vdW-DF3-opt2 run on double perovskite NbAlCa2O6 (remark: doubtful) finished: hole effective mass (harmonic mean over directions) = 3.525 m0
HSE06 run on Ge0.976Hf0.024O2 (P42/mnm), random alloy finished: calculated band gap Eg = 3.74 eV